Simulation summary

At the r2SCAN level, CoPdAl2 [P4/mmm] shows a main component Vzz of the EFG tensor at Co of 0.92 ×10²¹ V/m², a η of the EFG at Co of 0.00, a Co quadrupolar coupling constant CQ (absolute value) of 9.33 MHz, a maximum cobalt nuclear quadrupole resonance (NQR) frequency of 2.00 MHz, a main component Vzz of the EFG tensor at Pd of -1.86 ×10²¹ V/m² and a η of the EFG at Pd of 0.00.
According to r²SCAN+rVV10, triclinic PdC10N2H8Cl4 [P-1] has a main component Vzz of the EFG tensor at N of -4.29 ×10²¹ V/m², a η of the EFG at N of 0.03, a N quadrupolar coupling constant CQ (absolute value) of 2.12 MHz and a maximum nitrogen nuclear quadrupole resonance (NQR) frequency of 1.61 MHz.